{"formula": "NbFe5", "sg": "F-43m, no. 216", "xc": "r²SCAN", "average Bader volume of Nb [Å^3]": 14.4, "average Bader volume of Fe [Å^3]": 12.6}